Calculated properties

Calculations on Si:Ga ([Ga] = 10^19.85 cm⁻³) grown at 900 °C with r2SCAN (remark: in holes, at the solubility limit) yield a log10 of the doping limit per cm³ of 20.09. Calculations on NaCaHF2 [R-3m] with r²SCAN yield a density of 2.33 g/cm³, an energy above competing phases of 41 meV/atom and a cohesive energy of 4.07 eV/atom. With r²SCAN, we obtain for cotunnite tantalum oxide nitride a formation energy of -1.92 eV/atom. Calculations on K1 Li2 Nb1 O4 [No. 185] with r2SCANh yield a volume of 14.4 Å³/atom.